Calculated properties

Li4NiMn3(PO4)4 (Pm, no. 6) by r2SCAN+U => O 2p PDOS per atom integrated over occupied states 5.1, barycentre of the filled part of the O 2p band referenced to the valence band edge E_v -4.22 eV
rhombohedral samarium oxyfluoride, Va_F defect by r2SCAN with HSE06 band edges (remark: further charges may be stable) => E_ZPL (hole capture, initial charge 0) 4.71 eV